First-principles data

## Cu4P3Se4 in P-1, No. 2
r2SCAN results
mean Bader basin volume (Cu): 14.5 Å³
mean Bader basin volume (P): 17.0 Å³
mean Bader basin volume (Se): 27.9 Å³

## Th3Ni4Si4 in Immm, No. 71
r2SCAN results
mean Bader basin volume (Th): 21.6 Å³
mean Bader basin volume (Ni): 15.1 Å³
mean Bader basin volume (Si): 17.4 Å³

## MnCuSb in F-43m
r2SCAN results
mean Bader basin volume (Mn): 13.8 Å³
mean Bader basin volume (Cu): 14.9 Å³
mean Bader basin volume (Sb): 27.6 Å³

## ZnInGaSe2S2 in C2, No. 5
r2SCAN results
mean Bader basin volume (Zn): 14.2 Å³
mean Bader basin volume (In): 19.8 Å³
mean Bader basin volume (Ga): 13.5 Å³
mean Bader basin volume (Se): 32.4 Å³
mean Bader basin volume (S): 29.3 Å³

## Y3Ni2Sn3 in Cmcm
r2SCAN results
mean Bader basin volume (Y): 16.8 Å³
mean Bader basin volume (Ni): 19.5 Å³
mean Bader basin volume (Sn): 29.1 Å³

## Ba3ZnIr2O9 in P63/mmc
r2SCAN results
mean Bader basin volume (Ba): 21.7 Å³
mean Bader basin volume (Zn): 8.4 Å³
mean Bader basin volume (Ir): 10.9 Å³
mean Bader basin volume (O): 12.1 Å³

## Sr4AlRuO8 in Cmmm, No. 65
r2SCAN results
mean Bader basin volume (Sr): 16.1 Å³
mean Bader basin volume (Al): 3.2 Å³
mean Bader basin volume (Ru): 9.4 Å³
mean Bader basin volume (O): 13.5 Å³

## BaCaAgZn in F-43m, No. 216
r2SCAN results
mean Bader basin volume (Ba): 28.7 Å³
mean Bader basin volume (Ca): 17.5 Å³
mean Bader basin volume (Ag): 37.6 Å³
mean Bader basin volume (Zn): 34.8 Å³

## PtIrSe4 in P2/m, No. 10
r²SCAN+rVV10 results
mean Bader basin volume (Pt): 18.0 Å³
mean Bader basin volume (Ir): 17.3 Å³
mean Bader basin volume (Se): 21.3 Å³

## Sc3RhZn8 in R3m, No. 160
r2SCAN results
mean Bader basin volume (Sc): 11.8 Å³
mean Bader basin volume (Rh): 21.5 Å³
mean Bader basin volume (Zn): 16.2 Å³

## Cu15Zn4Si in P4/mmm
r2SCAN results
mean Bader basin volume (Cu): 11.8 Å³
mean Bader basin volume (Zn): 11.7 Å³
mean Bader basin volume (Si): 13.2 Å³

## In2CrF6 in C2/m, No. 12
r²SCAN+U+rVV10 results
mean Bader basin volume (In): 20.7 Å³
mean Bader basin volume (Cr): 7.4 Å³
mean Bader basin volume (F): 13.4 Å³

## LaYNi2P2 in P-3m1, No. 164
r2SCAN results
mean Bader basin volume (La): 20.9 Å³
mean Bader basin volume (Y): 14.4 Å³
mean Bader basin volume (Ni): 15.1 Å³
mean Bader basin volume (P): 21.1 Å³

## Pd3Ga in Cmcm, No. 63
r2SCAN results
mean Bader basin volume (Pd): 16.1 Å³
mean Bader basin volume (Ga): 10.9 Å³

## Sr3In9Ge2 in Immm, No. 71
r2SCAN results
mean Bader basin volume (Sr): 21.2 Å³
mean Bader basin volume (In): 29.5 Å³
mean Bader basin volume (Ge): 27.1 Å³

## Sr2PtZrO6 in Fm-3m
r2SCAN results
mean Bader basin volume (Sr): 16.6 Å³
mean Bader basin volume (Pt): 11.7 Å³
mean Bader basin volume (Zr): 9.5 Å³
mean Bader basin volume (O): 12.9 Å³

## Ba4AgI2Br in P2/m, No. 10
r²SCAN+rVV10 results
mean Bader basin volume (Ag): 51.0 Å³
mean Bader basin volume (Ba): 32.3 Å³
mean Bader basin volume (I): 52.3 Å³
mean Bader basin volume (Br): 40.0 Å³

## C16H13Br2ClN2O3 in P21, No. 4
r²SCAN+rVV10 results
mean Bader basin volume (C): 9.2 Å³
mean Bader basin volume (H): 6.2 Å³
mean Bader basin volume (O): 16.4 Å³
mean Bader basin volume (N): 14.1 Å³
mean Bader basin volume (Br): 34.5 Å³
mean Bader basin volume (Cl): 30.8 Å³

## CuPO4 in I-4, No. 82
r2SCAN results
mean Bader basin volume (Cu): 11.1 Å³
mean Bader basin volume (P): 2.8 Å³
mean Bader basin volume (O): 14.3 Å³

## FeNiRhCu in F-43m, No. 216
r2SCAN results
mean Bader basin volume (Fe): 10.3 Å³
mean Bader basin volume (Ni): 11.7 Å³
mean Bader basin volume (Rh): 15.8 Å³
mean Bader basin volume (Cu): 10.8 Å³

## Rb3Al2Bi3 in Cmcm, No. 63
r²SCAN+rVV10 results
mean Bader basin volume (Rb): 32.9 Å³
mean Bader basin volume (Al): 14.3 Å³
mean Bader basin volume (Bi): 60.9 Å³

## Sr3Au2Zn2Sb4 in P-3m1, No. 164
r²SCAN+rVV10 results
mean Bader basin volume (Sr): 19.8 Å³
mean Bader basin volume (Au): 29.2 Å³
mean Bader basin volume (Zn): 19.0 Å³
mean Bader basin volume (Sb): 36.6 Å³

## La4SbTe3 in Cmmm, No. 65
r²SCAN+rVV10 results
mean Bader basin volume (La): 24.7 Å³
mean Bader basin volume (Sb): 44.0 Å³
mean Bader basin volume (Te): 43.1 Å³

## Na2CrSe3 in C2/m, No. 12
r2SCAN results
mean Bader basin volume (Na): 9.4 Å³
mean Bader basin volume (Cr): 10.7 Å³
mean Bader basin volume (Se): 33.9 Å³